Simulation summary

HSE06 predicts that Y on Ba's site in rock-salt BaTe [Fm-3m] has a (+/0) defect level above the top of the valence band of 2.26 eV and a (+/0) defect level below the bottom of the conduction band of 0.04 eV.
HSE06 gives a cerium-on-silicon substitution in amorphous N57.14Si42.86 (mean over sites) (remark: this method failed its lab check in oxides; a learned potential made the glass; the carrier often lies away from the defect) a (+/0) defect level above the top of the valence band of 0.58 eV and a (+/0) defect level below the bottom of the conduction band of 3.63 eV.
HSE06 predicts that interstitial selenium in cubic Er2MgSe4 [Fd-3m, no. 227] (remark: 4f levels left out) has a (2+/+) defect level above the top of the valence band of 0.03 eV, a (2+/+) defect level below the bottom of the conduction band of 2.16 eV, a (+/0) defect level above the top of the valence band of 0.35 eV and a (+/0) defect level below the bottom of the conduction band of 1.83 eV.
r2SCAN with HSE06 band edges gives an oxygen vacancy defect in 1:2 ordered perovskite Ba3MgNb2O9 (site 6i at 0.17 0.83 0.67) (remark: further charges may be stable) a (2+/+) defect level above the top of the valence band of 3.51 eV.
HSE06 gives a germanium-on-phosphorus substitution in monoclinic LaAs2P3 [P2_1/m, no. 11] (site 4f at 0.38 0.59 0.02) a (0/−) defect level above the top of the valence band of 0.02 eV and a (0/−) defect level below the bottom of the conduction band of 0.07 eV.
PBE0 predicts that Li on Ga's site next to S on O's site in β-Ga2O3 [C2/m] (remark: Li_Ga–S_O(+6) may not be converged; Li_Ga–S_O(+4) has rearranged away from the named sites) has a (6+/4+) defect level above the top of the valence band of 0.86 eV.
HSE06 predicts that Mg on Hf's site next to N on O's site in monoclinic HfO2 [P21/c] (remark: the host may rearrange around Mg_Hf–N_O(+5); Mg_Hf–N_O(+5) may not be converged; Mg_Hf–N_O(+3) has rearranged away from the named sites) has a (5+/3+) defect level above the top of the valence band of 0.27 eV and a (5+/3+) defect level below the bottom of the conduction band of 5.42 eV.
r2SCAN+rVV10 with HSE06 band edges gives an oxygen-on-chlorine substitution in orthorhombic TaI2Cl2 [Immm, no. 71] a (+/0) defect level above the top of the valence band of 0.54 eV, a (+/0) defect level below the bottom of the conduction band of 1.46 eV, a (0/−) defect level above the top of the valence band of 1.17 eV and a (0/−) defect level below the bottom of the conduction band of 0.83 eV.
DD-RSH-CAM predicts that a barium-on-rubidium substitution in orthorhombic Rb2AgNbS4 [Fddd, no. 70] (remark: further charges may be stable) has a (+/0) defect level above the top of the valence band of 3.12 eV and a (+/0) defect level below the bottom of the conduction band of 1.10 eV.
r2SCAN with HSE06 band edges predicts that a chlorine-on-oxygen substitution in monoclinic ZnWO4 (site 4g at 0.24 0.12 0.6) has a (+/0) defect level above the top of the valence band of 3.57 eV and a (0/−) defect level above the top of the valence band of 3.58 eV.
r2SCAN with HSE06 band edges gives a nitrogen-on-oxygen substitution in tetragonal DyNbO4 [I4_1/a, no. 88] (remark: further charges may be stable; 4f levels left out) a (3+/2+) defect level above the top of the valence band of 1.65 eV, a (3+/2+) defect level below the bottom of the conduction band of 3.81 eV, a (2+/+) defect level above the top of the valence band of 1.79 eV, a (2+/+) defect level below the bottom of the conduction band of 3.67 eV, a (+/0) defect level above the top of the valence band of 1.87 eV and a (+/0) defect level below the bottom of the conduction band of 3.59 eV.
r²SCAN predicts that the complex formed by an aluminum-on-silicon substitution and a phosphorus-on-silicon substitution in hafnon (HfSiO4) has a (+/0) defect level above the top of the valence band of -0.10 eV.
r2SCAN with HSE06 band edges gives interstitial H in Sr2DyNbO6 [P21/c] (remark: 4f levels left out) a (+/−) defect level above the top of the valence band of 4.12 eV and a (+/−) defect level below the bottom of the conduction band of 0.75 eV.
HSE06 predicts that a lithium-on-calcium substitution in PbSb2O6-type CaSb2O6 has a (+/0) defect level above the top of the valence band of 0.35 eV, a (+/0) defect level below the bottom of the conduction band of 4.43 eV, a (0/−) defect level above the top of the valence band of 0.90 eV and a (0/−) defect level below the bottom of the conduction band of 3.88 eV.
HSE06 gives a lanthanum-on-germanium antisite defect in hexagonal La3CuGeS7 [P6_3, no. 173] a (+/−) defect level above the top of the valence band of 0.62 eV and a (+/−) defect level below the bottom of the conduction band of 2.08 eV.
HSE06 predicts that an oxygen vacancy defect in double perovskite Sr2YTaO6 (site 4e at 0.18 0.02 0.27) (remark: further charges may be stable) has a (2+/+) defect level above the top of the valence band of 3.54 eV, a (2+/+) defect level below the bottom of the conduction band of 1.93 eV, a (+/0) defect level above the top of the valence band of 4.42 eV and a (+/0) defect level below the bottom of the conduction band of 1.05 eV.